Simulation summary

Formula; Space group; Case; Theory; Result
BaCrF5; P212121; at 600 K; r2SCAN+U; "κ_lat 0.90 W/(m K); κ_lat without phonon-isotope scattering 0.90 W/(m K); κL at 100 nm grain size 0.86 W/(m K); phononic thermal diffusivity 0.32 mm²/s; CV per unit volume 2.83 MJ/(m³ K); heat-capacity-weighted anharmonic phonon linewidth as a percentage of frequency 7.8"
hexagonal In(IO3)3; P6_3, no. 173; T = 300 K; DFT-r2SCAN; "κ_lat (a axis) 0.92 W/(m K); lattice thermal conductivity along the b axis 0.92 W/(m K); lattice part of the thermal conductivity along c 0.95 W/(m K)"
monoclinic Mg2Te3; C2/c, no. 15; T = 300 K; r2SCAN+rVV10; "κ_lat (a axis) 0.92 W/(m K); lattice thermal conductivity along the b axis 1.2 W/(m K); lattice part of the thermal conductivity along c 2.0 W/(m K)"
KNaS; Pnma; at 300 K; DFT-r2SCAN; "κ_lat 2.0 W/(m K); κ_lat without phonon-isotope scattering 2.1 W/(m K); κL at 100 nm grain size 1.7 W/(m K); phononic thermal diffusivity 1.3 mm²/s; CV per unit volume 1.58 MJ/(m³ K); heat-capacity-weighted anharmonic phonon linewidth as a percentage of frequency 3.2"
tetragonal Cu6TiMoSe8; P-42m, no. 111; T = 600 K; DFT-r2SCAN; "κ_lat (a axis) 2.4 W/(m K); lattice thermal conductivity along the b axis 2.4 W/(m K); lattice part of the thermal conductivity along c 2.5 W/(m K)"
trigonal Ba3MnRu2O9; P-3m1, no. 164; T = 300 K; r2SCAN+U; "κ_lat (a axis) 4.8 W/(m K); lattice thermal conductivity along the b axis 4.8 W/(m K); lattice part of the thermal conductivity along c 4.3 W/(m K)"
Ba3LaBiS6; R-3c; at 300 K; r2SCAN+rVV10; "κ_lat (a axis) 1.2 W/(m K); lattice thermal conductivity along the b axis 1.2 W/(m K); lattice part of the thermal conductivity along c 1.8 W/(m K)"
monoclinic Ca3Hf2ZrN6; C2/m, no. 12; T = 300 K; DFT-r2SCAN; "κ_lat (a axis) 11 W/(m K); lattice thermal conductivity along the b axis 10 W/(m K); lattice part of the thermal conductivity along c 7.7 W/(m K)"
BaCaPb; Pnma; at 300 K; DFT-r2SCAN; "κ_lat 1.7 W/(m K); κ_lat without phonon-isotope scattering 1.7 W/(m K); κL at 100 nm grain size 1.3 W/(m K); phononic thermal diffusivity 1.7 mm²/s; CV per unit volume 1.04 MJ/(m³ K); heat-capacity-weighted anharmonic phonon linewidth as a percentage of frequency 1.1"
orthorhombic ordered Sr0.5Ca0.5SnO3; Pmc2_1, no. 26; T = 600 K; DFT-r2SCAN; "κ_lat (a axis) 2.7 W/(m K); lattice thermal conductivity along the b axis 2.7 W/(m K); lattice part of the thermal conductivity along c 2.7 W/(m K)"
monoclinic LaBiO4; C2/c, no. 15; T = 300 K; DFT-r2SCAN; "κ_lat 4.4 W/(m K); κ_lat without phonon-isotope scattering 4.4 W/(m K); κL at 100 nm grain size 3.1 W/(m K); phononic thermal diffusivity 1.9 mm²/s; CV per unit volume 2.29 MJ/(m³ K); heat-capacity-weighted anharmonic phonon linewidth as a percentage of frequency 2.4"
orthorhombic Al5P3S3; Pmm2, no. 25; T = 300 K; DFT-r2SCAN; "κ_lat (a axis) 40 W/(m K); lattice thermal conductivity along the b axis 16 W/(m K); lattice part of the thermal conductivity along c 24 W/(m K)"